InO₆Pd₃ (space group Cmmm) by r²SCAN → width of the hyperbolic region 0.05 eV, ⟨ε_2^inter⟩ (800–2500 nm) 4.1
Sr3Ag7Zn2 (space group R-3m) by r²SCAN → width of the hyperbolic region 0.00 eV, ⟨ε_2^inter⟩ (800–2500 nm) 51
La₃O₄Se₃Sr (space group Amm2) by r²SCAN → width of the hyperbolic region 1.24 eV, ⟨ε_2^inter⟩ (800–2500 nm) 4.7
Cu₂GaMgS₄ (space group I4̄2m) by r²SCAN → width of the hyperbolic region 0.17 eV, ⟨ε_2^inter⟩ (800–2500 nm) 2.8
AuS₂TeY₄ (space group P2/m) by r²SCAN → width of the hyperbolic region 0.00 eV, ⟨ε_2^inter⟩ (800–2500 nm) 25
CaZn11Si (space group C2/m) by r²SCAN → width of the hyperbolic region 0.00 eV, ⟨ε_2^inter⟩ (800–2500 nm) 74
AlCa₆Ga₅ (space group Cmmm) by r²SCAN → width of the hyperbolic region 0.00 eV, ⟨ε_2^inter⟩ (800–2500 nm) 13
GaIn₂Zn (space group P4/mmm) by r²SCAN → width of the hyperbolic region 0.00 eV, ⟨ε_2^inter⟩ (800–2500 nm) 71
Al₅La₂Pd₄ (space group Fmmm) by r²SCAN → width of the hyperbolic region 0.00 eV, ⟨ε_2^inter⟩ (800–2500 nm) 37
Bi₂O₈WY (space group Cmmm) by r²SCAN → width of the hyperbolic region 0.17 eV, ⟨ε_2^inter⟩ (800–2500 nm) 2.3
IrNi (space group P4/mmm) by r²SCAN → width of the hyperbolic region 0.00 eV, ⟨ε_2^inter⟩ (800–2500 nm) 104
PdZn₃Zr₁₂ (space group P4/mmm) by r²SCAN → width of the hyperbolic region 0.00 eV, ⟨ε_2^inter⟩ (800–2500 nm) 54
V2WFe (space group Pmma) by r²SCAN → width of the hyperbolic region 0.00 eV, ⟨ε_2^inter⟩ (800–2500 nm) 49
RhSi₂Sr (space group Cmcm) by r²SCAN → width of the hyperbolic region 0.00 eV, ⟨ε_2^inter⟩ (800–2500 nm) 25
Mg3Zn11 (space group Immm) by r²SCAN → width of the hyperbolic region 0.00 eV, ⟨ε_2^inter⟩ (800–2500 nm) 57
Ag₂Ga₈Zn (space group C2/m) by r²SCAN → width of the hyperbolic region 0.00 eV, ⟨ε_2^inter⟩ (800–2500 nm) 73
Ca₂Si₃Zn₆ (space group P6̄2m) by r²SCAN → width of the hyperbolic region 0.11 eV, ⟨ε_2^inter⟩ (800–2500 nm) 16
Ge₃InIr₄Sr₂ (space group P4̄m2) by r²SCAN → width of the hyperbolic region 0.00 eV, ⟨ε_2^inter⟩ (800–2500 nm) 35
BeTa₂ (space group I4/mcm) by r²SCAN → width of the hyperbolic region 0.00 eV, ⟨ε_2^inter⟩ (800–2500 nm) 36
AuNb₅Rh₄ (space group P4/mmm) by r²SCAN → width of the hyperbolic region 0.00 eV, ⟨ε_2^inter⟩ (800–2500 nm) 41
Al₇Cu₅Sr (space group Imm2) by r²SCAN → width of the hyperbolic region 0.00 eV, ⟨ε_2^inter⟩ (800–2500 nm) 40
Ag₃Mg₂ (space group C2/m) by r²SCAN → width of the hyperbolic region 0.00 eV, ⟨ε_2^inter⟩ (800–2500 nm) 28
BaAu2Zn3 (space group P6/mmm) by r²SCAN → width of the hyperbolic region 0.00 eV, ⟨ε_2^inter⟩ (800–2500 nm) 49
CaIn₄Mg (space group Immm) by r²SCAN → width of the hyperbolic region 0.00 eV, ⟨ε_2^inter⟩ (800–2500 nm) 39
InNdNi₂ (space group Pmma) by r²SCAN → width of the hyperbolic region 0.00 eV, ⟨ε_2^inter⟩ (800–2500 nm) 43
Y2MgRu5B2 (space group P4/mbm) by r²SCAN → width of the hyperbolic region 0.00 eV, ⟨ε_2^inter⟩ (800–2500 nm) 45
NiSbSn (space group Pmn2₁) by r²SCAN → width of the hyperbolic region 0.19 eV, ⟨ε_2^inter⟩ (800–2500 nm) 27
N₄RhTi₆ (space group Cmcm) by r²SCAN → width of the hyperbolic region 0.00 eV, ⟨ε_2^inter⟩ (800–2500 nm) 43
AgCa₆Ga₅ (space group Cmmm) by r²SCAN → width of the hyperbolic region 0.00 eV, ⟨ε_2^inter⟩ (800–2500 nm) 23
Ge₂In₉Sr₃ (space group Immm) by r²SCAN → width of the hyperbolic region 0.00 eV, ⟨ε_2^inter⟩ (800–2500 nm) 54
Ga₉MgY₂ (space group P4/mmm) by r²SCAN → width of the hyperbolic region 0.00 eV, ⟨ε_2^inter⟩ (800–2500 nm) 64
Au₅Ca₃ (space group P6̄2m) by r²SCAN → width of the hyperbolic region 0.00 eV, ⟨ε_2^inter⟩ (800–2500 nm) 24